When pyrochlore Hg2Sb2O7 is calculated with r2SCAN+rVV10, the unit cell volume (Z = 8) is 1113 Å³ and the volume per atom is 12.65 Å³.
We ran r2SCAN+rVV10 on RaAg4Sn2Sb2 (I4/mmm) and found that its volume of the unit cell (18 atoms) is 454.7 Å³.
We ran vdW-DF-C09 on SiBiTe3 (P-31m) and found that its volume of the conventional unit cell (10 atoms) is 327.8 Å³.
We ran r2SCAN+U on TbCuB5O10 (Ibam) and found that its volume of the unit cell (Z = 4) is 673.9 Å³.
We ran r²SCAN on ZrTi2In (P4/mmm) and found that its volume of the unit cell (4 atoms) is 79.28 Å³.
We ran PBEsol+D3 on BaHN (I4mm) and found that its unit cell volume is 99.39 Å³, its number of atoms in the cell is 6 and its volume per atom is 16.57 Å³.
We ran GGA-PBEsol on Ba2PtSi (R3m) and found that its conventional cell volume (hexagonal axes) is 426.2 Å³ and its number of formula units Z is 3.
We ran HSE on KNaCu2Se2 (P-3m1) and found that its cell volume (6 atoms) is 134.4 Å³.
We ran r²SCAN on L12 NbRh3 and found that its unit-cell volume (4 atoms) is 57.80 Å³.
We ran HSE06+D3 on InGa3Te2Se2 (P1) and found that its conventional cell volume is 234.6 Å³ and its number of formula units Z is 1.
When MgAu5Sn (P4/mmm) is calculated with HSEsol, the unit cell volume (7 atoms) is 132.1 Å³.
When KAsSe2 (P-1) is calculated with r2SCAN+rVV10, the volume of the conventional unit cell (Z = 2) is 241.8 Å³.
We ran r2SCAN+rVV10 on Bi2TeSI2 (Pm) and found that its volume of the conventional unit cell is 220.3 Å³ and its number of atoms in the cell is 6.
When Hg2Au4SeS3 (P21) is calculated with r2SCAN+rVV10, the unit cell volume is 457.8 Å³ and the number of formula units Z is 2.
When LuPt5 (P6/mmm) is calculated with PET-OMat-S (machine-learned potential), the conventional cell volume is 109.0 Å³ and the number of formula units Z is 1.
When Ti6Al2N (P-3m1) is calculated with HSE, the cell volume (Z = 1) is 134.5 Å³ and the volume per atom is 14.94 Å³.
When CaSnZn2O4 (Pmm2) is calculated with MACE-MPA-0 (machine-learned potential), the unit cell volume (8 atoms) is 134.9 Å³ and the volume per atom is 16.86 Å³.
We ran GGA-PBE on Ga2AlP2Sb (P3m1) and found that its unit-cell volume (6 atoms) is 143.1 Å³ and its volume per atom is 23.84 Å³.
We ran DFT-LDA on Na4HgP2 (R-3m) and found that its unit cell volume (hexagonal axes, 21 atoms) is 517.9 Å³ and its volume per atom is 24.66 Å³.
We ran GGA-PBE on AuPdSn2 (P-3m1) and found that its conventional cell volume (Z = 1) is 89.98 Å³.
When LiFeCrOsO6 (R3) is calculated with r²SCAN, the cell volume V (hexagonal axes, 30 atoms) is 305.1 Å³.
When Cs2HgCl4 (Pnma) is calculated with r2SCAN+D3, the volume of the unit cell (28 atoms) is 986.2 Å³.
When tetragonal PbTiO3 (P4mm) is calculated with MACE-MPA-0 (machine-learned potential) (remark: doubtful: it relaxed to a cell whose proportions differ from the given one's by over 8%), the unit cell volume is 72.17 Å³, the number of atoms in the cell is 5 and the volume per atom is 14.43 Å³.
When LaCoSi3 (I4mm) is calculated with PET-OMat-S (machine-learned potential), the unit cell volume is 168.7 Å³, the number of atoms in the cell is 10 and the volume per atom is 16.87 Å³.
When SnGeSe2S2 (C2) is calculated with PET-OMat-S (machine-learned potential), the volume of the unit cell is 361.7 Å³, the number of atoms in the cell is 12 and the volume per atom is 30.14 Å³.
When Sc2TiSiO7 (Cm) is calculated with DFT-LDA, the unit cell volume is 260.7 Å³, the number of formula units Z is 2 and the volume per atom is 11.85 Å³.
We ran HSE on Ba2SrAu3O6 (C2/m) and found that its conventional cell volume (24 atoms) is 532.6 Å³.
We ran r²SCAN on MgZn5Se4Te2 (P31m) and found that its unit cell volume is 303.1 Å³, its number of formula units Z is 1 and its volume per atom is 25.26 Å³.
We ran TM on Ti2RuSi2 (Immm) and found that its unit-cell volume (10 atoms) is 145.5 Å³.
When LaNi2Zn5 (Immm) is calculated with GGA-PBEsol, the conventional cell volume (Z = 2) is 253.1 Å³ and the volume per atom is 15.82 Å³.
When VZn3Ga3 (R-3m) is calculated with r2SCAN+SOC, the cell volume (hexagonal axes, 21 atoms) is 326.4 Å³.
We ran r²SCAN on Ag3ZnF8 (Cm) and found that its cell volume V (24 atoms) is 393.1 Å³ and its volume per atom is 16.38 Å³.